First-principles data

YbFe5P3 [Pnma] | r²SCAN | Yb 5d partial density of states at the Fermi level per eV per Yb atom 0.20 | Yb 4f partial density of states at the Fermi level per eV per Yb atom 0.74 | Fe 3d partial density of states at the Fermi level per eV per Fe atom 0.58 | P 3p partial density of states at the Fermi level per eV per P atom 0.14
tetragonal AlGa3Ag4La2 [No. 115] | r²SCAN | La 5d partial density of states at the Fermi level per eV per La atom 1.13 | La 4f partial density of states at the Fermi level per eV per La atom 0.10 | Ag 4d partial density of states at the Fermi level per eV per Ag atom 0.095 | Ga 4s partial density of states at the Fermi level per eV per Ga atom 0.038 | Ga 4p partial density of states at the Fermi level per eV per Ga atom 0.71 | Al 3p partial density of states at the Fermi level per eV per Al atom 0.46
Sr2IrCuN [P4/mmm] | r²SCAN | Sr 4d partial density of states at the Fermi level per eV per Sr atom 0.47 | Ir 5d partial density of states at the Fermi level per eV per Ir atom 0.34 | Cu 3d partial density of states at the Fermi level per eV per Cu atom 0.038 | N 2p partial density of states at the Fermi level per eV per N atom 0.18
orthorhombic Ga2Au2Ba3 [No. 71] | r²SCAN | Ba 5d partial density of states at the Fermi level per eV per Ba atom 0.63 | Au 5d partial density of states at the Fermi level per eV per Au atom 0.046 | Ga 4s partial density of states at the Fermi level per eV per Ga atom 0.036 | Ga 4p partial density of states at the Fermi level per eV per Ga atom 0.49
BaFe2P2 [I4/mmm] | r²SCAN | Ba 5d partial density of states at the Fermi level per eV per Ba atom 0.13 | Fe 3d partial density of states at the Fermi level per eV per Fe atom 0.18 | P 3p partial density of states at the Fermi level per eV per P atom 0.043
orthorhombic Ga3PdBa2 [No. 25] | r²SCAN | Ba 5d partial density of states at the Fermi level per eV per Ba atom 0.28 | Pd 4d partial density of states at the Fermi level per eV per Pd atom 0.14 | Ga 4s partial density of states at the Fermi level per eV per Ga atom 0.032 | Ga 4p partial density of states at the Fermi level per eV per Ga atom 0.36
hexagonal AlZnAu6 [No. 187] | r²SCAN | Au 5d partial density of states at the Fermi level per eV per Au atom 0.088 | Zn 3d partial density of states at the Fermi level per eV per Zn atom 0.004 | Al 3p partial density of states at the Fermi level per eV per Al atom 0.40
monoclinic Bi2La6Te3S [No. 12] | r²SCAN+rVV10 | La 5d partial density of states at the Fermi level per eV per La atom 0.48 | La 4f partial density of states at the Fermi level per eV per La atom 0.098 | Bi 6s partial density of states at the Fermi level per eV per Bi atom 0.002 | Bi 6p partial density of states at the Fermi level per eV per Bi atom 0.058 | Te 5s partial density of states at the Fermi level per eV per Te atom 0.003 | Te 5p partial density of states at the Fermi level per eV per Te atom 0.043
monoclinic Al2Ca3Ge2 [No. 12] | r²SCAN | Ca 3d partial density of states at the Fermi level per eV per Ca atom 0.25 | Al 3p partial density of states at the Fermi level per eV per Al atom 0.32 | Ge 4s partial density of states at the Fermi level per eV per Ge atom 0.018 | Ge 4p partial density of states at the Fermi level per eV per Ge atom 0.30
rhombohedral Ir5Y2B2 [No. 166] | r²SCAN | Y 4d partial density of states at the Fermi level per eV per Y atom 0.32 | Ir 5d partial density of states at the Fermi level per eV per Ir atom 0.37 | B 2p partial density of states at the Fermi level per eV per B atom 0.14
Ti2IrZn [P4/mmm] | r²SCAN | Ti 3d partial density of states at the Fermi level per eV per Ti atom 1.02 | Ir 5d partial density of states at the Fermi level per eV per Ir atom 0.59 | Zn 3d partial density of states at the Fermi level per eV per Zn atom 0.009
tetragonal Pt3PdSc2Si4 [No. 115] | r²SCAN | Sc 3d partial density of states at the Fermi level per eV per Sc atom 0.82 | Pd 4d partial density of states at the Fermi level per eV per Pd atom 0.45 | Pt 5d partial density of states at the Fermi level per eV per Pt atom 0.27 | Si 3p partial density of states at the Fermi level per eV per Si atom 0.33
hexagonal Bi2CoZr6 [No. 189] | r²SCAN | Zr 4d partial density of states at the Fermi level per eV per Zr atom 0.75 | Co 3d partial density of states at the Fermi level per eV per Co atom 0.75 | Bi 6s partial density of states at the Fermi level per eV per Bi atom 0.004 | Bi 6p partial density of states at the Fermi level per eV per Bi atom 0.051
monoclinic Np2ThTl3Te6 [No. 12] | r²SCAN+rVV10 | Tl 6s partial density of states at the Fermi level per eV per Tl atom 0.005 | Tl 6p partial density of states at the Fermi level per eV per Tl atom 0.034 | Th 6d partial density of states at the Fermi level per eV per Th atom 0.55 | Th 5f partial density of states at the Fermi level per eV per Th atom 0.34 | Np 6d partial density of states at the Fermi level per eV per Np atom 0.60 | Np 5f partial density of states at the Fermi level per eV per Np atom 0.73
skutterudite Fe4CaP12 | r²SCAN | Ca 3d partial density of states at the Fermi level per eV per Ca atom 0.089 | Fe 3d partial density of states at the Fermi level per eV per Fe atom 1.23 | P 3p partial density of states at the Fermi level per eV per P atom 0.15
orthorhombic Al2ZnPd5 [No. 55] | r²SCAN | Pd 4d partial density of states at the Fermi level per eV per Pd atom 0.12 | Zn 3d partial density of states at the Fermi level per eV per Zn atom 0.005 | Al 3p partial density of states at the Fermi level per eV per Al atom 0.27
orthorhombic Zn2PtMn [No. 59] | r²SCAN | Mn 3d partial density of states at the Fermi level per eV per Mn atom 0.31 | Pt 5d partial density of states at the Fermi level per eV per Pt atom 0.17 | Zn 3d partial density of states at the Fermi level per eV per Zn atom 0.007
monoclinic Zn2Au5Cu5 [No. 12] | r²SCAN | Cu 3d partial density of states at the Fermi level per eV per Cu atom 0.099 | Au 5d partial density of states at the Fermi level per eV per Au atom 0.068 | Zn 3d partial density of states at the Fermi level per eV per Zn atom 0.006
tetragonal Zn5MgY4 [No. 123] | r²SCAN | Y 4d partial density of states at the Fermi level per eV per Y atom 1.30 | Zn 3d partial density of states at the Fermi level per eV per Zn atom 0.018
orthorhombic Cr2B3 [No. 63] | r²SCAN | Cr 3d partial density of states at the Fermi level per eV per Cr atom 0.95 | B 2p partial density of states at the Fermi level per eV per B atom 0.083
cubic Ga2LaCa [No. 225] | r²SCAN | Ca 3d partial density of states at the Fermi level per eV per Ca atom 0.44 | La 5d partial density of states at the Fermi level per eV per La atom 0.65 | La 4f partial density of states at the Fermi level per eV per La atom 0.18 | Ga 4s partial density of states at the Fermi level per eV per Ga atom 0.053 | Ga 4p partial density of states at the Fermi level per eV per Ga atom 0.57
cubic Cu7Ni [No. 225] | r²SCAN | Ni 3d partial density of states at the Fermi level per eV per Ni atom 0.52 | Cu 3d partial density of states at the Fermi level per eV per Cu atom 0.099
orthorhombic CoNpC2 [No. 38] | r²SCAN | Np 6d partial density of states at the Fermi level per eV per Np atom 0.099 | Np 5f partial density of states at the Fermi level per eV per Np atom 0.82 | Co 3d partial density of states at the Fermi level per eV per Co atom 0.50 | C 2p partial density of states at the Fermi level per eV per C atom 0.065
Sc3Ni4Al2 [C2/m] | r²SCAN | Sc 3d partial density of states at the Fermi level per eV per Sc atom 0.66 | Ni 3d partial density of states at the Fermi level per eV per Ni atom 0.40 | Al 3p partial density of states at the Fermi level per eV per Al atom 0.47